First-principles data

We ran HISS on Au3Ta (space group P4/mmm) and found that its unit cell volume is 69.44 Å³ and its number of atoms in the cell is 4.

When AuScSTe (space group R3m) is calculated with MACE-MPA-0 (machine-learned potential), the unit cell volume (hexagonal axes, Z = 3) is 354.1 Å³.

We ran optB88-vdW on B2PSb (space group R3m) and found that its unit cell volume (hexagonal axes) is 362.8 Å³, its number of formula units Z is 6 and its volume per atom is 15.12 Å³.

When AuHf4N2S (space group P-6m2) is calculated with r2SCAN+SOC, the unit cell volume is 120.1 Å³, the number of atoms in the cell is 8 and the volume per atom is 15.01 Å³.

We ran DFT-LDA on CrRh2Ni9 (space group P4/mmm) (remark: doubtful) and found that its unit cell volume (12 atoms) is 128.0 Å³.

When CdS (cadmium sulfide) (space group C2) is calculated with DFT (PBEsol), the unit cell volume (Z = 6) is 262.3 Å³.

When Ca16HfGe15N32 (space group I-4) is calculated with r2SCANh, the unit cell volume (128 atoms) is 1697 Å³ and the volume per atom is 13.26 Å³.

We ran DFT (PBEsol) on Bi4Ga4HgSe (space group R3m) and found that its unit cell volume (hexagonal axes, 30 atoms) is 936.4 Å³.

When Al3Fe5 (space group I4/mmm) is calculated with r2SCAN meta-GGA, the unit cell volume (16 atoms) is 200.8 Å³.

We ran r2SCAN meta-GGA on Y3Ni7B2 (space group P63/mmc) and found that its unit cell volume (Z = 2) is 314.6 Å³.

When Mg2GeO4 (magnesium orthogermanate) (space group P-3m1) is calculated with r2SCAN+D3(BJ), the unit cell volume is 151.1 Å³ and the number of formula units Z is 2.

We ran MACE-MPA-0 (machine-learned potential) on CoCrBe2 (space group Fm-3m) and found that its unit cell volume (16 atoms) is 151.3 Å³ and its volume per atom is 9.455 Å³.